Simulation summary

Compound  Symmetry  Functional  Result
HgInGaSnP4  I-4  r2SCAN+rVV10  volume of the conventional unit cell 381.0 Å³; number of formula units Z 2
Zr5WZn2  I4/mmm  PBEsol  unit cell volume 301.3 Å³; number of atoms in the cell 16
MgAl2GeN4  I-42m  r2SCAN  conventional cell volume 176.6 Å³; number of formula units Z 2
K4PbMnTe4  I-4  PBE  cell volume V 893.8 Å³; number of formula units Z 2; volume per atom 44.69 Å³
YSeO3F  P21/m  r2SCAN+D3(BJ)-ATM  cell volume V (Z = 2) 198.7 Å³
ZrHfN2  R-3m  PBEsol  cell volume (hexagonal axes) 139.3 Å³; number of formula units Z 3
manganese monogermanide  Pm-3m  PET-OMat-S (machine-learned potential)  cell volume (Z = 1) 25.25 Å³
La4Pb3  I-43d  r2SCAN  unit cell volume 978.0 Å³; number of atoms in the cell 28